| Formula | Space group | Theory | mh* (harmonic average over directions) [m₀] | GH [GPa] | Hill-averaged Young's modulus [GPa] | Γ-point frequency of the computational cell's topmost phonon branch [cm^-1] | Hill-averaged Poisson ratio | Polycrystalline longitudinal sound velocity [km/s] |
|---|---|---|---|---|---|---|---|---|
| KLi₃Br₄ (potassium lithium bromide) | Pm3̄m, No. 221 | PBE+D3 | 0.982 | 13.72 | 34.46 | 242.9 | 0.256 | 3.663 |